DFT results

r2SCAN+rVV10 gives orthorhombic GeSe (001)/orthorhombic perovskite YScO3 (100) an ideal work of separation of 0.54 J/m2, a minimum distance across the interface d_min of 1.93 Å and a dipole-induced potential shift at the interface of 0.89 eV.
r2SCAN+rVV10 predicts that B32 LiGa (111)/rhombohedral RbLuO2 (10-14) (remark: this method failed a lab check: work of separation) has an ideal work of separation of 0.88 J/m2.
r2SCAN+rVV10 gives hexagonal MgB2 (10-11)/tetragonal TaO2 (110) an ideal work of separation of 1.85 J/m2, a minimum distance across the interface d_min of 1.48 Å and a V_CPD of 0.164 eV.
r2SCAN+rVV10 predicts that Im-3m W(100) on C2/c Pd5B2(201), fit 4 has an ideal work of separation of 4.88 J/m2, a minimum distance across the interface d_min of 2.23 Å and a V_CPD of -0.354 eV.
r2SCAN+rVV10 gives orthorhombic PdSe2 (001)/cubic Xe (110) an ideal work of separation of 0.13 J/m2, a minimum distance across the interface d_min of 3.83 Å and a dipole-induced potential shift at the interface of 0.12 eV.
r2SCAN+rVV10 gives monoclinic Nb2O5 (100)/rhombohedral Sb2TeSe2 (0001) an ideal work of separation of 0.31 J/m2 and a minimum distance across the interface d_min of 3.07 Å.
r2SCAN+rVV10 predicts that hexagonal NbN (10-11)/hexagonal NiSb (10-10) has an ideal work of separation of 2.45 J/m2, a minimum distance across the interface d_min of 2.40 Å and a V_CPD of -1.07 eV.
r2SCAN+rVV10 gives cubic AlP (110)/cubic SiC2N4 (110) an ideal work of separation of 0.45 J/m2, a minimum distance across the interface d_min of 1.86 Å and a dipole-induced potential shift at the interface of 0.63 eV.
r2SCAN+rVV10 gives face-centered cubic Pt (100)/α-B6O (0001), fit 3 (remark: this method failed a lab check: work of separation) an ideal work of separation of 4.61 J/m2.
r2SCAN+rVV10 predicts that cubic AlAs (110)/cubic Ge (110) has an ideal work of separation of 2.11 J/m2, a minimum distance across the interface d_min of 2.47 Å and a dipole-induced potential shift at the interface of -0.288 eV.
r2SCAN+rVV10 gives orthorhombic Au2O3 (010)/cubic GaP (110) an ideal work of separation of 3.02 J/m2, a minimum distance across the interface d_min of 1.92 Å and a dipole-induced potential shift at the interface of 0.602 eV.
r2SCAN+rVV10 gives tetragonal SrWO4 (112)/tetragonal CuAlSe2 (101) an ideal work of separation of 0.74 J/m2, a minimum distance across the interface d_min of 1.78 Å and a dipole-induced potential shift at the interface of -1.07 eV.